First-principles data

We ran r²SCAN+rVV10 on Bi$_{12}$Ni$_4$La (space group Im-3, cubic) and found that its bulk modulus is 72 GPa.
When Be$_4$Li$_2$NaKP$_4$ (space group C2/m, monoclinic) is calculated with mBEEF, the calculated E$_g$ is 1.72 eV.
We ran r²SCAN+rVV10 with HSE06 band edges on a Se-on-Ge antisite defect in In$_2$GeSe (space group I-42d, tetragonal) (in the growth limit that most favours this defect) (remark: further charges may be stable) and found that its E$_f$(q = +2, E$_F$ = E$_{VBM}$) is -0.76 eV, its E$_f$(q = +1, E$_F$ = E$_{VBM}$) is -0.29 eV and its E$_f$(q = 0, E$_F$ = E$_{VBM}$) is 0.20 eV.
When C$_{13}$H$_9$ClOS (space group P2$_1$, monoclinic) is calculated with r²SCAN+rVV10, the Pugh's ductility index (B/G) is 2.34, the longitudinal wave velocity is 3.43 km s⁻¹, the shear-wave speed c$_s$ is 1.79 km s⁻¹, the mean sound speed is 2.00 km s⁻¹, the Debye temperature (Θ$_D$) is 270 K and the κ$_{ph}$,min is 0.80 W/mK.